compound  symmetry  case  theory  remark  result
monoclinic Bi1 Sb3 Te6  Cm  -  r2SCAN+rVV10 and r2SCAN  -  elastic tensor component C46 9.7 GPa
amorphous 78ZnO·22In₂O₃  -  -  r2SCAN+rVV10  a learned potential made the glass  mass density 6.13 g/cc
rutile SnO2  P42/mnm  In on Sn's site next to Zn on Sn's site  hybrid DFT (HSE06)  the host may rearrange around In_Sn–Zn_Sn(0); the host may rearrange around Zn_Sn(+2)  pairing energy (positive means attraction) for E_F at the VBM 0.58 eV
tetragonal Al2 Fe1 Mn1 Pt2 Ti2  P4̄m2  -  DFT (r2SCAN)  -  d ln μ/d ln V of the magnetic moment μ 1.85; bulk modulus under hydrostatic loading 196 GPa
orthorhombic B1 Ba1 Pd4  Pnma  -  DFT (r2SCAN)  -  barium 5p occupation number per atom 5.9; normalized first moment of the occupied Ba 5p projected density of states about E_F -13.38 eV; palladium 4d occupation number per atom 9.3; normalized first moment of the occupied Pd 4d projected density of states about E_F -3.00 eV; boron 2p occupation number per atom 2.3; normalized first moment of the occupied B 2p projected density of states about E_F -4.47 eV
cubic barium metatantalate  Fm3̄m  -  G0W0@r2SCAN  -  electron complexity factor (G0W0) 2; electron effective mass m* from single-shot GW along the axis of smallest mass 0.44 m_0; m_e* (G0W0, heaviest direction) 0.44 m_0; assured Fermi surface complexity factor for electrons from G0W0 2; assured m*_DOS,e (G₀W₀) 0.70 m_0
tetragonal Pt1 Ru4 V5  P4/mmm  -  DFT (r2SCAN)  -  nearest-neighbour V–Ru distance 2.49 angstrom; nearest-neighbour V–Pt distance 2.75 angstrom
Rb2LiSb  F-43m  -  optB88-vdW  -  softest optical mode frequency at q = 0 (negative if unstable) 69.41 cm-1
tetragonal In4 Mg9  I4/m  -  DFT (r2SCAN)  -  free-carrier plasma energy without interband screening 6.69 eV; lowest bare plasma energy over all polarisations 6.53 eV; energy of the lowest plasmon mode 11.38 eV; −Re(ε)/Im(ε) at a wavelength of 633 nm 1.9; solar absorptance at zero transmittance 14 %; light transmittance τ_v of a 10 nm layer 17 %
hexagonal indium zinc sulfide  P6₃mc  freestanding sheet, 2 layers  DFT (LDA)  doubtful  WF 7.1 eV
Pnma PtSi(011) on P63/mmc BaNiO3(10-10)  -  -  r2SCAN+rVV10 with HSE06 band edges  this method failed a lab check: a barrier's change between two metals on one substrate  n-type SBH 0.55 eV; p-type SBH 2.64 eV
monoclinic Lu1 Se4 Ta1  C2/c  -  N12  -  D(E) averaged from about 0.4 eV below to about 0.4 eV above E_F 0.101 states/eV per atom
tetragonal Ag2 Ni1 W3  P4/mmm  on the lattice of W3Ir2Ni  PET-OMat-S (machine-learned potential)  -  elastic modulus C44 167.1 GPa; Poisson's ratio ν_H in the Hill approximation 0.340; polycrystalline longitudinal elastic wave velocity v_l 5.051 km/s; speed of sound (shear waves, polycrystal) 2.486 km/s; Θ_D (elastic) 340.0 K
hexagonal Nb3 S6 Ti1  P6₃22  -  DFT (r2SCAN)  -  maximum spin moment within an atomic sphere 0.77 μ_B; ΔE (lowest non-altermagnetic order minus lowest altermagnetic order) -119 meV per magnetic atom
tetragonal As1 Ba1 F1 Ru1  P4/nmm  -  DFT (r2SCAN)  -  K_0 79 GPa
rhombohedral Ge2 Si7 Sn1  R3m  -  HISS+SOC  -  calculated VBM–CBM gap 0.6 eV
tetragonal Sn2 V2 Y1  I4/mmm  -  RPA@r2SCAN  -  enthalpy of formation -0.3 eV atom⁻¹
Ni2PdPt  Cmmm  -  DFT (r2SCAN)  -  net spin moment 0.6 Bohr magnetons per atom
tetragonal Ge1 S4 Si1  I4̄  substitutional boron impurity at the silicon site  derived from HSE06, and from the study of a defect (r2SCAN, against HSE06's band edges)  -  ΔE between dopant acceptor level E_A and nearest band edge 1.00 eV
tetragonal Be1 Mg1 O4 Zn2  I4̄2m  -  DFT (r2SCAN)  -  enthalpy of formation -2.2 eV atom⁻¹
hexagonal Co4 Fe1  P6̄m2  substitutional nickel impurity at the iron site, 25% Ni  DFT (r2SCAN)  -  D(E) averaged from about 0.4 eV below to about 0.4 eV above E_F 0.853 states/eV per atom; degree of spin polarisation around E_F -70.61 %; net magnetic moment of the simulation cell (spin only) 36.66 μ_B; largest on-site spin moment 2.720 μ_B
tetragonal C1 Lu4 S3  I4/mmm  -  r2SCAN+SOC  -  enthalpy of formation -1.8 eV atom⁻¹
trigonal Br6 In1 Np1 Pb1  P3̄1c  237Np Mössbauer spectrum  DFT (r2SCAN)  -  Np isomer shift relative to NpAl₂ 29 mm/s
trigonal Ca4 O9 Ta2  P3̄c1  -  r2SCAN+rVV10  -  cell volume per atom 13 Å³/atom
tetragonal Hf2 Rh3  I4/mmm  -  PET-OMat-S (machine-learned potential)  -  cell volume per atom 17 Å³/atom
rhombohedral O18 Se3 Te5  R3  -  DFT (r2SCAN)  doubtful: it includes the strain energy of another functional's geometry  enthalpy of formation -0.9 eV atom⁻¹
monoclinic Au4 Ga2 Mg3  C2/m  -  DFT (r2SCAN)  -  plasma energy ħω_p 6.77 eV; Fermi velocity v_F (rms) 11.1 ×10⁵ m/s; product of resistivity and mean free path 12.3 ×10⁻¹⁶ Ω m²; smallest intraband plasma frequency 6.09 eV; ħω_p (max) 7.15 eV; ρλ product along the best axis 10.7 ×10⁻¹⁶ Ω m²
tetragonal As4 Be2 Pb1 Sn1  I4̄  at 1 GPa  DFT (r2SCAN)  -  calculated lowest direct bandgap 0.452 eV
Ag2 Hf1 Zr1  -  film, in (110) orientation,, about 7 Å thick, with Ti for the outermost Zr  hybrid DFT (HSE06)  doubtful  WF 3.9 eV
monoclinic C₆H₅N₃OTe  P2₁  at 6 GPa  HSE06+D3(BJ)  doubtful  harmonic average of the effective mass of holes over crystal directions 2.086 m_0
orthorhombic Ca1 Ga7 Ni5  Imm2  -  DFT (r2SCAN)  -  plasma energy ħω_p 3.43 eV; Fermi velocity v_F (rms) 3.62 ×10⁵ m/s; product of resistivity and mean free path 16.6 ×10⁻¹⁶ Ω m²; smallest intraband plasma frequency 3.07 eV; ħω_p (max) 3.94 eV; ρλ product along the best axis 14.1 ×10⁻¹⁶ Ω m²
monoclinic Hg3 S3 Te1 Zn1  Pm  -  hybrid DFT (HSE06)  -  CBM effective mass 0.07 m_0